Simulation summary

Task: estimate the GGA-PBEsol result for PdYZn (Cmcm).
Answer: resistivity ρ at 300 K 18.3 μΩ·cm

Task: estimate the GGA-PBEsol result for ScZr2N3 (Immm).
Answer: resistivity ρ at 300 K 11.2 μΩ·cm

Q: What does GGA-PBEsol give for CdLa₂Si₂ (Immm)?
A: The resistivity ρ at 300 K is 85.8 μΩ·cm.

Q: What does GGA-PBEsol give for AlLi₂Pt (F-43m) (remark: doubtful: two programs disagree under PBEsol)?
A: The resistivity ρ at 300 K is 7.1 μΩ·cm.

Task: estimate the GGA-PBEsol result for CaGa₂Pt₂Sc (P-3m1) (on the lattice of SrScPt2Ga2).
Answer: resistivity ρ at 300 K 26.4 μΩ·cm

Q: What does GGA-PBEsol give for C₄NbTi₇ (R3m) (remark: doubtful)?
A: The resistivity ρ at 300 K is 67.2 μΩ·cm.

Task: estimate the PBEsol + spin-orbit coupling result for MoPt₂ (Immm).
Answer: resistivity ρ at 300 K 17.0 μΩ·cm

Q: What does r²SCAN give for GaGeSi₂ (Cm)?
A: The resistivity ρ at 300 K is 29.8 μΩ·cm.

Q: What does GGA-PBEsol give for NiRu₂ (I4/mmm) (on the lattice of Ru2Pt)?
A: The resistivity ρ at 300 K is 13.2 μΩ·cm.

Task: estimate the GGA-PBEsol result for RuRh4Al5 (P4/m).
Answer: resistivity ρ at 300 K 3.3 μΩ·cm

Q: What does GGA-PBEsol give for CaInLaSn (F-43m)?
A: The resistivity ρ at 300 K is 49.8 μΩ·cm.

Task: estimate the GGA-PBEsol result for GeSiW (C2/m).
Answer: resistivity ρ at 300 K 17.7 μΩ·cm

Q: What does GGA-PBEsol give for In₂OSc₆ (Fm-3m)?
A: The resistivity ρ at 300 K is 48.8 μΩ·cm.

Q: What does r²SCAN give for V3C2 (R-3c)?
A: The resistivity ρ at 300 K is 54.0 μΩ·cm.

Q: What does r²SCAN give for Cd₈Ho₃ (R-3m)?
A: The resistivity ρ at 300 K is 35.4 μΩ·cm.

Task: estimate the GGA-PBEsol result for Al₅Ta (Cm).
Answer: resistivity ρ at 300 K 13.9 μΩ·cm

Q: What does GGA-PBEsol give for PdPtTe₄ (P-3m1)?
A: The resistivity ρ at 300 K is 18.7 μΩ·cm.

Q: What does r²SCAN give for AlCu₄Sc (F-43m) (remark: doubtful)?
A: The resistivity ρ at 300 K is 34.5 μΩ·cm.

Task: estimate the GGA-PBEsol result for Mg₄RbSr (F-43m) (on the lattice of BaSrMg4).
Answer: resistivity ρ at 300 K 30.2 μΩ·cm

Q: What does PBEsol + spin-orbit coupling give for AgLuSn (P-62m)?
A: The resistivity ρ at 300 K is 37.0 μΩ·cm.

Task: estimate the r²SCAN result for BaPdGe3 (I4mm).
Answer: resistivity ρ at 300 K 22.0 μΩ·cm

Q: What does r²SCAN give for AlCaCu₂ (P6₃/mmc)?
A: The resistivity ρ at 300 K is 6.6 μΩ·cm.

Q: What does PBEsol + spin-orbit coupling give for A15 SnTa₃?
A: The resistivity ρ at 300 K is 180.0 μΩ·cm.

Q: What does r²SCAN give for AgAuTa (P4/nmm)?
A: The resistivity ρ at 300 K is 10.7 μΩ·cm.

Q: What does GGA-PBEsol give for P₅Pd₅Sr₄ (Cmcm)?
A: The resistivity ρ at 300 K is 40.0 μΩ·cm.

Task: estimate the r²SCAN result for Ge₂PdRh (Pmc2₁).
Answer: resistivity ρ at 300 K 45.0 μΩ·cm

Q: What does PBEsol + spin-orbit coupling give for Al₃AuY (I4mm)?
A: The resistivity ρ at 300 K is 18.0 μΩ·cm.

Q: What does r²SCAN give for TiMoRu3Co3 (P-4m2)?
A: The resistivity ρ at 300 K is 19.8 μΩ·cm.

Task: estimate the r²SCAN result for Nd₃Pt₂ (R-3).
Answer: resistivity ρ at 300 K 210.0 μΩ·cm

Q: What does GGA-PBEsol give for PdRu (P-3m1)?
A: The resistivity ρ at 300 K is 11.0 μΩ·cm.

Task: estimate the GGA-PBEsol result for C₃Ge₂Ti₅ (R-3m).
Answer: resistivity ρ at 300 K 15.8 μΩ·cm

Q: What does r²SCAN give for In₅LaRh (P4/mmm)?
A: The resistivity ρ at 300 K is 14.0 μΩ·cm.